First-principles data

r²SCAN+rVV10 gives the Mo4ZnB4 (0 0 1) surface [P-4m2, #115] a work function φ of 3.65 eV.

r2SCAN predicts that the (111) surface of NiRhP [P4/nmm] (no spin) has a work function φ of 5.05 eV.

PBE predicts that the AuCu3Sn4 (10-10) surface [P-3m1, #164] (10.8 Å thick film) has a work function φ of 4.38 eV.

r²SCAN+rVV10 predicts that the (001) surface of NbGeSb [P4/nmm] has a work function φ of 5.01 eV.

PBE+D3(BJ) predicts that a free-standing 2D crystal of NbWS4 [Cm, #8] (thickness of 2 layers) has a work function φ of 5.89 eV.

PBE gives the (10-11) surface of KPt2 [P6/mmm] a work function φ of 4.21 eV.

optB88-vdW gives a free-standing 2D crystal of GeSc2Se2Te2 (2L, parallel, top-layer Se over bottom-layer Ge) (remark: doubtful) a work function φ of 5.50 eV.

PBEsol gives the CeNi2Ge2 (1 0 0) surface [I4/mmm, #139] (8.2 Å thick film) a work function φ of 4.00 eV.

r²SCAN+rVV10 predicts that the Ca3La8N9H2 (2 0 -5) surface [C2/m, #12] has a work function φ of 2.23 eV.

r²SCAN+SOC predicts that the SnPb2CGe2 (1 0 0) surface [I-4m2, #119] (8.3 Å thick film) has a work function φ of 4.48 eV.

r²SCAN+rVV10 gives a (11-20)-oriented surface of RhB (rhodium monoboride) [P-6m2, #187] a work function φ of 4.93 eV.

PBE gives the Sr2Ir (3 3 1) surface [Fm-3m, #225] a work function φ of 2.61 eV.

PBE gives a free-standing 2D crystal of SnSiTe [P4/nmm, #129] (1L nanosheet) a work function φ of 5.08 eV.

PBE gives the ScNbN2 (10-12) surface [P63/mmc, #194] a work function φ of 4.01 eV.

r2SCAN gives the PdNiGaAs (1 0 0) surface [Pmn21, #31] (5.2 Å thick film) a work function φ of 4.59 eV.

PBE gives the Zr2N (1 0 0) surface [P42/mnm, #136] (13.4 Å thick film) a work function φ of 3.29 eV.

r2SCAN gives the (101) surface of LaThN2 [I41/amd] a work function φ of 2.16 eV.

r2SCAN predicts that the BaPdH2 (1 1 0) surface [P4/mmm, #123] has a work function φ of 3.02 eV.

rev-vdW-DF2 gives the (110) surface of GaSnTe2 [P4/mmm] (9.1 Å film) a work function φ of 4.87 eV.

PBE gives the MnP-type platinum monosilicide (0 0 1) surface (6.0 Å thick film) a work function φ of 4.70 eV. In experiments on PtSi (Pnma), the work function is 4.97 eV.

LDA gives a sheet of InAl2P3 [P3m1] (1 layer) (remark: doubtful) a work function φ of 5.51 eV.

PBEsol predicts that the (010) surface of Co2AsSb [Cm] (5.5 Å film) has a work function φ of 4.73 eV.